Calculated properties

r²SCAN gives Gd2RuOsP2O2 (space group No. 115) a reflectance trough wavelength of 420 nm and a reflectance at the dip of 31 %. r²SCAN gives Ra2CdReO6 (space group No. 225) a net magnetization of 0.10 μB/atom. r²SCAN+rVV10 predicts that Na3Ca3AlSb4 (space group No. 186) has a calculated VBM–CBM gap of 0.74 eV. PBEsol+DMFT gives Ti2Si (space group No. 194) a largest paramagnetic-state d-shell local moment at long times of 0.128 μB and a largest instantaneous d-electron local moment of 1.648 μB. r²SCAN+rVV10 predicts that C12H10Br2N2Zn (space group No. 2) has a shortest H–C bond length of 1.08 angstrom, a dNN(C–C) of 1.34 angstrom, a shortest N–C bond length of 1.34 angstrom, a shortest N–Zn bond length of 2.04 angstrom and a shortest Zn–Br bond length of 2.35 angstrom. r²SCAN with HSE06 band edges predicts that CoGa3 on GaN(000-1) (remark: this method failed its lab check) has a Schottky barrier to the conduction band of 0.88 eV and a Schottky barrier to the valence band of 2.28 eV. r²SCAN+rVV10 predicts that CsPbYBr6 (space group No. 149) has an electric field gradient (EFG) Vzz at cesium nuclei of -0.22 ×10²¹ V/m², a ηQ(Cs) of 0.00, a magnitude of CQ(Cs) of 0.018 MHz, a position of the highest-frequency peak in the cesium NQR spectrum of 0.004 MHz, an electric field gradient (EFG) Vzz at lead nuclei of 1.40 ×10²¹ V/m² and a ηQ(Pb) of 0.00. HSE06+D3(BJ) predicts that Pt3SSe5 (space group No. 156) (remark: doubtful: it relaxed to a cell whose proportions differ from the given one's by over 8%) has a density of states within about 0.2 eV of the Fermi energy of 0.165 states/eV per atom. GGA-PBEsol predicts that Cr2FePtNi2 (space group No. 99) has a volume of 11.6 Å3/atom. r²SCAN+SOC predicts that holes in AgHgPS4 (space group Pc) has a peak τ-scaled power factor σS²/τ at 300 K of 5.3 ×10¹⁰ W/(m K² s), a peak τ-scaled power factor σS²/τ at 600 K of 12 ×10¹⁰ W/(m K² s) and a peak τ-scaled power factor σS²/τ at 900 K of 17 ×10¹⁰ W/(m K² s). HSE06+D3 gives ZrS2 (space group P63mc) (+1% uniaxial strain along [11-20]) a cell length c of 12.07 angstrom, a crystallographic density Dx of 3.649 g/cm³, an average nearest-neighbor distance ⟨dNN⟩ of 2.553 angstrom, a d_min(Zr–first shell) of 2.553 angstrom, a maximum first-shell bond length around zirconium of 2.562 angstrom and an average transverse strain of -0.178 %. In experiments on unstrained ZrS2 (phase not stated), the density is 3.87 g/cm³ (hexagonal). r²SCAN predicts that Ca2VN3 (space group Cmce) has an energy above the convex hull of 9 meV per atom, a crystal binding energy relative to isolated atoms of 5.27 eV/atom and a crystallographic density Dx of 3.41 g/cm³. r²SCAN+D4 predicts that NaH2N (space group No. 59) has a lowest q = 0 optical phonon frequency ν_opt (minus sign if imaginary) of -64.46 cm^-1, an average high-frequency dielectric constant of 2.708 and a mean long-wavelength refractive index of 1.646. PET-OMat-S (machine-learned potential) predicts that ScSbCo2O6 (space group R3) (remark: not the ground state) has an elastic stiffness c44 of 77.25 GPa, a Poisson's ratio (Voigt–Reuss–Hill average) of 0.303, a polycrystalline longitudinal sound velocity of 6.934 km s⁻¹, a polycrystalline transverse sound velocity of 3.684 km s⁻¹ and a Debye temperature (elastic) of 544.5 K. HSE06+SOC predicts that As2Se3 (space group P-3m1) has a ratio of a-axis electrical conductivity to relaxation time at 600 K without doping of 0.0038 ×10¹⁸ per Ω m s, a ratio of a-axis electrical conductivity to relaxation time at 900 K without doping of 0.11 ×10¹⁸ per Ω m s, an intrinsic σ/τ along c at 600 K of 0.0013 ×10¹⁸ per Ω m s and an intrinsic σ/τ along c at 900 K of 0.040 ×10¹⁸ per Ω m s. HSE06, as a correction to r²SCAN+rVV10 gives the (010) facet of Cd7Zn2(OH)Se2S6Cl (space group No. 36) a HSE06 ionization potential of the most stable surface of 7.26 eV and a surface electron affinity (EA) from the HSE06 hybrid functional of 5.29 eV.